At the DFT-PBEsol level, C15 LaMg2 shows a cell volume of 654.7 Å³ and a number of atoms in the cell of 24.

According to DFT-HSE06, Y2LuAlO (space group No. 123) has a unit-cell volume (Z = 1) of 102.9 Å³.

At the DFT-PBEsol level, TiW3 (space group No. 123) shows a cell volume V of 62.18 Å³ and a number of atoms in the cell of 4.

At the DFT-r2SCAN level, Nb6SiC2N3 (space group Amm2) shows a cell volume V of 290.7 Å³, a number of formula units Z of 2 and a volume per atom of 12.11 Å³.

At the PET-MAD-S 1.6 (machine-learned potential) level, Tl5BiTe4 (space group C2/m) shows a cell volume (Z = 2) of 739.9 Å³.

According to r²SCAN+rVV10, Cs5PaS5 (space group No. 5) has a cell volume of 844.4 Å³ and a number of atoms in the cell of 22.

At the DFT-r2SCAN level, SrBe2N2 (space group No. 140) shows a volume of the conventional unit cell of 237.0 Å³ and a number of formula units Z of 4.

At the MACE-MPA-0 (machine-learned potential) level, Ni6SbTe2 (space group No. 107) shows a volume of the conventional unit cell (18 atoms) of 277.6 Å³ and a volume per atom of 15.42 Å³.

At the DFT-r2SCAN level, MgGeF6 (space group No. 148) shows a cell volume (hexagonal axes) of 285.1 Å³ and a number of formula units Z of 3.

According to DFT-r2SCAN, Cu3Au-type PtCu3 has a unit cell volume of 49.98 Å³ and a number of atoms in the cell of 4.

At the DFT-PBEsol level, SrBiSbO6 (space group P312) shows a unit cell volume (Z = 1) of 137.6 Å³ and a volume per atom of 15.28 Å³.

At the SevenNet-l3i5 (machine-learned potential) level, Ir2Cu2S5O (space group No. 1) shows a conventional cell volume (Z = 1) of 167.1 Å³.